{"formula": "Co2 Ge1 P1 Sr1", "sg": "I4mm", "xc": "r²SCAN", "single-crystal elastic constant C11 [GPa]": 192, "single-crystal elastic constant C12 [GPa]": 53.5, "single-crystal elastic constant C13 [GPa]": 61.5, "single-crystal elastic constant C33 [GPa]": 89.9, "single-crystal elastic constant C44 [GPa]": 53.6, "single-crystal elastic constant C66 [GPa]": 82.5}
{"formula": "TaW2Cr", "sg": "F-43m", "xc": "r²SCAN", "single-crystal elastic constant C11 [GPa]": 470, "single-crystal elastic constant C12 [GPa]": 176, "single-crystal elastic constant C44 [GPa]": 93.6}
{"formula": "Ba2SrMoO6", "sg": "P21/c", "xc": "r²SCAN", "single-crystal elastic constant C11 [GPa]": 170, "single-crystal elastic constant C12 [GPa]": 107, "single-crystal elastic constant C13 [GPa]": 83.3, "single-crystal elastic constant C22 [GPa]": 161, "single-crystal elastic constant C23 [GPa]": 54.9, "single-crystal elastic constant C33 [GPa]": 189}
{"formula": "SrCoSn2", "sg": "Cmcm", "xc": "r²SCAN", "single-crystal elastic constant C11 [GPa]": 119, "single-crystal elastic constant C12 [GPa]": 26.2, "single-crystal elastic constant C13 [GPa]": 53.2, "single-crystal elastic constant C22 [GPa]": 70.2, "single-crystal elastic constant C23 [GPa]": 23.8, "single-crystal elastic constant C33 [GPa]": 101}
{"formula": "Ba3 In4 Zn2", "sg": "C2/m", "xc": "r²SCAN", "single-crystal elastic constant C46 [GPa]": -0.9}
{"formula": "Li1 P1 S4 Zn1", "sg": "I-4", "xc": "r²SCAN", "single-crystal elastic constant C11 [GPa]": 53.0, "single-crystal elastic constant C12 [GPa]": 16.2, "single-crystal elastic constant C13 [GPa]": 29.8, "single-crystal elastic constant C33 [GPa]": 48.0, "single-crystal elastic constant C44 [GPa]": 24.9, "single-crystal elastic constant C66 [GPa]": 16.5}
{"formula": "Ca2 Ga2 La1 Zn2", "sg": "R-3m", "xc": "r²SCAN", "single-crystal elastic constant C11 [GPa]": 109, "single-crystal elastic constant C12 [GPa]": 16.1, "single-crystal elastic constant C13 [GPa]": 20.5, "single-crystal elastic constant C33 [GPa]": 21.5, "single-crystal elastic constant C44 [GPa]": 25.1, "single-crystal elastic constant C14 [GPa]": 5.7}
{"formula": "Ag1 Ni1 Sc2", "sg": "Fm-3m", "xc": "r²SCAN", "single-crystal elastic constant C11 [GPa]": 143, "single-crystal elastic constant C12 [GPa]": 81.4, "single-crystal elastic constant C44 [GPa]": 34.8}
{"formula": "Ca1 Cl1 H1 O1", "sg": "P6_3mc", "xc": "r²SCAN", "single-crystal elastic constant C11 [GPa]": 87.9, "single-crystal elastic constant C12 [GPa]": 37.5, "single-crystal elastic constant C13 [GPa]": 30.0, "single-crystal elastic constant C33 [GPa]": 56.5, "single-crystal elastic constant C44 [GPa]": 20.6}
{"formula": "BeSeO3·H2O", "sg": "P2_12_12_1", "xc": "r²SCAN", "single-crystal elastic constant C11 [GPa]": 32.2, "single-crystal elastic constant C12 [GPa]": 5.0, "single-crystal elastic constant C13 [GPa]": 27.9, "single-crystal elastic constant C22 [GPa]": 83.2, "single-crystal elastic constant C23 [GPa]": 9.8, "single-crystal elastic constant C33 [GPa]": 70.6}
{"formula": "Ag2 F8 Zn1", "sg": "P2_1/c", "xc": "r²SCAN", "single-crystal elastic constant C44 [GPa]": 17.1, "single-crystal elastic constant C55 [GPa]": 37.4, "single-crystal elastic constant C66 [GPa]": 5.8, "single-crystal elastic constant C15 [GPa]": -0.8, "single-crystal elastic constant C25 [GPa]": -0.8, "single-crystal elastic constant C35 [GPa]": 14.3}
{"formula": "Au3 Ba2 Sb1 Sn4", "sg": "P-4m2", "xc": "r²SCAN", "single-crystal elastic constant C11 [GPa]": 78.0, "single-crystal elastic constant C12 [GPa]": 43.0, "single-crystal elastic constant C13 [GPa]": 50.3, "single-crystal elastic constant C33 [GPa]": 87.4, "single-crystal elastic constant C44 [GPa]": 25.3, "single-crystal elastic constant C66 [GPa]": 18.1}
{"formula": "Al3 Ge2 La3 Zn1", "sg": "P-62m", "xc": "r²SCAN", "single-crystal elastic constant C11 [GPa]": 82.5, "single-crystal elastic constant C12 [GPa]": 66.1, "single-crystal elastic constant C13 [GPa]": 53.6, "single-crystal elastic constant C33 [GPa]": 130, "single-crystal elastic constant C44 [GPa]": 65.7}
{"formula": "ZnC2H6", "sg": "P2_1/c", "xc": "r²SCAN+rVV10", "single-crystal elastic constant C11 [GPa]": 19.7, "single-crystal elastic constant C12 [GPa]": 6.1, "single-crystal elastic constant C13 [GPa]": 5.4, "single-crystal elastic constant C22 [GPa]": 17.1, "single-crystal elastic constant C23 [GPa]": 11.6, "single-crystal elastic constant C33 [GPa]": 15.0}
{"formula": "clinopyroxene MgGeO3", "sg": "C2/c", "xc": "r²SCAN", "single-crystal elastic constant C11 [GPa]": 230, "single-crystal elastic constant C12 [GPa]": 76.3, "single-crystal elastic constant C13 [GPa]": 74.0, "single-crystal elastic constant C22 [GPa]": 200, "single-crystal elastic constant C23 [GPa]": 91.1, "single-crystal elastic constant C33 [GPa]": 267}
{"formula": "Sc2CrZrS6", "sg": "R3", "xc": "r²SCAN", "single-crystal elastic constant C11 [GPa]": 122, "single-crystal elastic constant C12 [GPa]": 66.1, "single-crystal elastic constant C13 [GPa]": 59.0, "single-crystal elastic constant C33 [GPa]": 134, "single-crystal elastic constant C44 [GPa]": 29.1, "single-crystal elastic constant C14 [GPa]": 0.9}
{"formula": "Se3 Ta2", "sg": "C2/m", "xc": "r²SCAN+rVV10", "single-crystal elastic constant C46 [GPa]": 2.8}
{"formula": "Ga6 Hf3 V2", "sg": "Pmmn", "xc": "r²SCAN", "single-crystal elastic constant C11 [GPa]": 242, "single-crystal elastic constant C12 [GPa]": 64.5, "single-crystal elastic constant C13 [GPa]": 55.8, "single-crystal elastic constant C22 [GPa]": 246, "single-crystal elastic constant C23 [GPa]": 70.7, "single-crystal elastic constant C33 [GPa]": 240}
{"formula": "Zr2Pd3", "sg": "Cmcm", "xc": "r²SCAN", "single-crystal elastic constant C44 [GPa]": 24.5, "single-crystal elastic constant C55 [GPa]": 43.5, "single-crystal elastic constant C66 [GPa]": 34.6}
{"formula": "Ca3 Cu2 Sb4 Zn2", "sg": "P-3m1", "xc": "r²SCAN", "single-crystal elastic constant C11 [GPa]": 127, "single-crystal elastic constant C12 [GPa]": 40.3, "single-crystal elastic constant C13 [GPa]": 25.3, "single-crystal elastic constant C33 [GPa]": 74.8}
{"formula": "Bi1 Cu1 S3 Sr1", "sg": "P2_1/m", "xc": "r²SCAN", "single-crystal elastic constant C11 [GPa]": 79.0, "single-crystal elastic constant C12 [GPa]": 37.9, "single-crystal elastic constant C13 [GPa]": 40.4, "single-crystal elastic constant C22 [GPa]": 117, "single-crystal elastic constant C23 [GPa]": 27.0, "single-crystal elastic constant C33 [GPa]": 94.1}
{"formula": "C3 Cr2 Yb2", "sg": "C2/m", "xc": "r²SCAN", "single-crystal elastic constant C44 [GPa]": 31.7, "single-crystal elastic constant C55 [GPa]": 74.3, "single-crystal elastic constant C66 [GPa]": 82.5, "single-crystal elastic constant C15 [GPa]": -18.7, "single-crystal elastic constant C25 [GPa]": 21.0, "single-crystal elastic constant C35 [GPa]": 19.3}
{"formula": "C6H7BrO4", "sg": "P2_1", "xc": "r²SCAN+rVV10", "single-crystal elastic constant C46 [GPa]": 1.5}
{"formula": "Bi2 Fe1 O8 Sb1", "sg": "Cmmm", "xc": "r²SCAN+U", "single-crystal elastic constant C11 [GPa]": 334, "single-crystal elastic constant C12 [GPa]": 13.6, "single-crystal elastic constant C13 [GPa]": 169, "single-crystal elastic constant C22 [GPa]": 331, "single-crystal elastic constant C23 [GPa]": 80.3, "single-crystal elastic constant C33 [GPa]": 303}
{"formula": "Cu2 Mg3 Sr2", "sg": "C2/m", "xc": "r²SCAN", "single-crystal elastic constant C46 [GPa]": 2.9}
{"formula": "O5 Sc2 V1", "sg": "Pna2_1", "xc": "r²SCAN+U", "single-crystal elastic constant C11 [GPa]": 273, "single-crystal elastic constant C12 [GPa]": 97.8, "single-crystal elastic constant C13 [GPa]": 160, "single-crystal elastic constant C22 [GPa]": 271, "single-crystal elastic constant C23 [GPa]": 151, "single-crystal elastic constant C33 [GPa]": 355}
{"formula": "Cu2V2O7", "sg": "P-1", "xc": "r²SCAN", "single-crystal elastic constant C24 [GPa]": 4.6, "single-crystal elastic constant C25 [GPa]": 6.3, "single-crystal elastic constant C26 [GPa]": -0.5, "single-crystal elastic constant C34 [GPa]": 8.5, "single-crystal elastic constant C35 [GPa]": 34.7, "single-crystal elastic constant C36 [GPa]": 3.5}
{"formula": "Mg4 Pt1 Rh1 Sn2", "sg": "P-6m2", "xc": "r²SCAN", "single-crystal elastic constant C11 [GPa]": 187, "single-crystal elastic constant C12 [GPa]": 112, "single-crystal elastic constant C13 [GPa]": 27.7, "single-crystal elastic constant C33 [GPa]": 152, "single-crystal elastic constant C44 [GPa]": 43.1}
{"formula": "BaTa2O6", "sg": "C2/m", "xc": "r²SCAN", "single-crystal elastic constant C11 [GPa]": 132, "single-crystal elastic constant C12 [GPa]": 70.8, "single-crystal elastic constant C13 [GPa]": 70.5, "single-crystal elastic constant C22 [GPa]": 240, "single-crystal elastic constant C23 [GPa]": 51.7, "single-crystal elastic constant C33 [GPa]": 146}
{"formula": "B2 Ir5 Sc2 Si1", "sg": "P4/mbm", "xc": "r²SCAN", "single-crystal elastic constant C11 [GPa]": 450, "single-crystal elastic constant C12 [GPa]": 182, "single-crystal elastic constant C13 [GPa]": 177, "single-crystal elastic constant C33 [GPa]": 415, "single-crystal elastic constant C44 [GPa]": 127, "single-crystal elastic constant C66 [GPa]": 167}
{"formula": "Nd3 O7 Sb1", "sg": "Cmcm", "xc": "r²SCAN", "single-crystal elastic constant C44 [GPa]": 67.9, "single-crystal elastic constant C55 [GPa]": 104, "single-crystal elastic constant C66 [GPa]": 79.3}
{"formula": "NaC3H2O3N3·H2O", "sg": "P-1", "xc": "r²SCAN+rVV10", "single-crystal elastic constant C24 [GPa]": 3.7, "single-crystal elastic constant C25 [GPa]": -7.9, "single-crystal elastic constant C26 [GPa]": -9.4, "single-crystal elastic constant C34 [GPa]": -0.8, "single-crystal elastic constant C35 [GPa]": -19.1, "single-crystal elastic constant C36 [GPa]": 0.1}